* ZrOsCoGa (F-43m, no. 216), at the lattice parameters of ZrFeCoGa: optPBE-vdW bulk modulus 279 GPa
* NiTa2Cl12 (P-1, no. 2), -3.6% strain along the [100] axis, no transverse cell relaxation: HSE06 (remark: doubtful) hole mass (harmonic mean over directions) 1.483 m_e
* MnRuSn (P4/nmm, no. 129): Meep, on r²SCAN contrast of the mask's dense lines 94.2 %, mask's difference in best focus between two pitches 9.2 nm
* Hf3ZrCN2 (R3m), +1.5% uniaxial strain along [11-20]: PBEsol computed band gap 0.00 eV
* Ba2Ir3Al9 (Cmcm, no. 63): r2SCAN states at the Fermi level per eV per atom of its element (Ba 5d) 0.35, states at the Fermi level per eV per atom of its element (Ir 5d) 0.23, states at the Fermi level per eV per atom of its element (Al 3p) 0.21
* Ba2Mg7H18 (P-1, no. 2): r2SCAN hole mass (at 6° from [111]) 1.3 m_e, hole mass (at 16° from [10−1]) 1.6 m_e, hole mass (at 16° from b) 2.2 m_e
* MnV2TeO7 (P-1), at 300 K: r²SCAN+U frequency below which heat is carried in 100 nm grains (50%) 56 cm-1, frequency below which heat is carried in 100 nm grains (90%) 197 cm-1
* PdCu5Zn4 (C2/m, no. 12): r2SCAN resistivity times mean free path along worst axis 9.15 ×10⁻¹⁶ Ω m²